r2SCAN predicts that Y2Si3O3N4 melilite (at 600 K) has a phonon thermal conductivity along the a axis of 2.9 W m⁻¹ K⁻¹, a phonon thermal conductivity along b of 2.9 W m⁻¹ K⁻¹ and a lattice part of the thermal conductivity along c of 2.0 W m⁻¹ K⁻¹.

r2SCAN predicts that MgZn2P2 in P-3m1 (at 300 K) has a phonon thermal conductivity along the a axis of 3.8 W m⁻¹ K⁻¹, a phonon thermal conductivity along b of 3.8 W m⁻¹ K⁻¹ and a lattice part of the thermal conductivity along c of 2.6 W m⁻¹ K⁻¹.

r2SCAN+rVV10 predicts that monoclinic SiAs in C2/m (at 600 K) has a phonon thermal conductivity along the a axis of 3.3 W m⁻¹ K⁻¹, a phonon thermal conductivity along b of 24 W m⁻¹ K⁻¹ and a lattice part of the thermal conductivity along c of 4.7 W m⁻¹ K⁻¹.

r2SCAN+rVV10 gives Na2TeBr6 in R-3 (at 300 K) a phonon thermal conductivity along the a axis of 0.87 W m⁻¹ K⁻¹, a phonon thermal conductivity along b of 0.87 W m⁻¹ K⁻¹ and a lattice part of the thermal conductivity along c of 0.34 W m⁻¹ K⁻¹.